Simulation summary

Within rVV10, SiH3I (Pmn21) is found to have a min. optical phonon freq. at Γ (imag. as negative) of 32.23 cm^-1.
Mg2SiSe4 (Fd-3m, cubic) (under an applied pressure of 1.5 GPa) was studied in GGA-PBEsol, where its min. optical phonon freq. at Γ (imag. as negative) equals 63.58 cm^-1.
Hf2V2CN3 (Pmm2, orthorhombic) was studied in GGA-PBEsol, where its min. optical phonon freq. at Γ (imag. as negative) equals -85.92 cm^-1.
MgCu2GeTe4 (I-42m, tetragonal) (under an applied pressure of 8 GPa) was studied in r2SCAN meta-GGA, where its min. optical phonon freq. at Γ (imag. as negative) equals 24.16 cm^-1.
Within r2SCAN meta-GGA, Ba2LaTaO6 (C2/m, monoclinic) is found to have a min. optical phonon freq. at Γ (imag. as negative) of 62.25 cm^-1.
Within GGA-PBEsol, ZnHg4SSe4 (Imm2) (on the lattice of ZnCd4SSe4) is found to have a min. optical phonon freq. at Γ (imag. as negative) of 10.20 cm^-1.
Within r2SCAN meta-GGA, Hf5Hg (P4/mmm) is found to have a min. optical phonon freq. at Γ (imag. as negative) of 54.82 cm^-1.
L11 PtCu (R-3m, rhombohedral) was studied in rev-vdW-DF2, where its min. optical phonon freq. at Γ (imag. as negative) equals 107.2 cm^-1.
Na2La4Ta2S11O (P1) (at 3 GPa) was studied in r2SCAN meta-GGA, where its min. optical phonon freq. at Γ (imag. as negative) equals 41.90 cm^-1, its one-third of the trace of the high-frequency dielectric tensor equals 7.229 and its mean long-wavelength refractive index equals 2.689.
Within r2SCAN+D3(BJ), HfSeTe (P3m1, trigonal) (ε_[11-20] = +2.4%, uniaxial) is found to have a min. optical phonon freq. at Γ (imag. as negative) of 16.34 cm^-1.
Within r2SCAN meta-GGA, chalcopyrite beryllium silicon nitride (under an applied pressure of 7.5 GPa) is found to have a min. optical phonon freq. at Γ (imag. as negative) of 458.9 cm^-1, a directionally averaged lattice thermal conductivity κ_L at 300 K of 213.8 W/(m K), an in-plane (⊥ c) lattice thermal conductivity at 300 K of 201.6 W/(m K), a c-axis lattice thermal conductivity at 300 K of 238.4 W/(m K) and a mean κ_lat of the monoisotopic crystal at T = 300 K of 225.2 W/(m K).
Within HSE12s, Rb2LiTiCl6 (P-3m1, trigonal) is found to have a min. optical phonon freq. at Γ (imag. as negative) of -417.3 cm^-1.
PtAuAg2 (R3m, rhombohedral) was studied in EAM (force field), where its min. optical phonon freq. at Γ (imag. as negative) equals 44.00 cm^-1.
Within optB88-vdW, O (oxygen) (Cmcm, orthorhombic) is found to have a min. optical phonon freq. at Γ (imag. as negative) of 113.8 cm^-1.
Within GGA-PBEsol, Ti4SiN3 (R-3m, rhombohedral) is found to have a min. optical phonon freq. at Γ (imag. as negative) of 109.7 cm^-1.
Ni2Sn3 (P-3m1) was studied in MACE-MPA-0 (machine-learned potential), where its min. optical phonon freq. at Γ (imag. as negative) equals 56.19 cm^-1.